DFT results

Ti2Pt9Sn (P4/mmm) | r2SCAN meta-GGA | states at Fermi level with spin-orbit coupling 0.25 per eV per atom
LuP3O9 (Cc) | r2SCAN meta-GGA | bulk modulus 39 GPa
Tb2SiCl2 (P-3m1), Si vacancy defect | HSE06 hybrid DFT (remark: further charges may be stable; 4f levels left out) | transition level above valence band (+2/+1) 0.15 eV | transition level below conduction band (+2/+1) 0.03 eV | transition level above valence band (+1/0) 0.19 eV | transition level below conduction band (+1/0) 0.00 eV
La4PdTe3 (Cmmm) | r²SCAN+rVV10 | resistivity times mean free path along worst axis 50.8 ×10⁻¹⁶ Ω m²
Tl2SrCeS4 (P2/m) | r²SCAN+rVV10 | volume 28 Å³/atom
Y2Ag2Sn (P4/mbm) | r2SCAN meta-GGA | plasma frequency 3.85 eV | rms Fermi velocity 5.32 ×10⁵ m/s | resistivity times mean free path 19.5 ×10⁻¹⁶ Ω m² | lowest plasma frequency 2.64 eV | highest plasma frequency 5.52 eV | resistivity times mean free path along best axis 9.91 ×10⁻¹⁶ Ω m²
Zr3Zn3N (Fd-3m) | r2SCAN meta-GGA | formation energy -0.8 eV/atom
Ba3Dy4O9 (R32) | r2SCAN meta-GGA | refractive indices for light polarised (across c) 1.975 | refractive indices for light polarised (along c) 2.001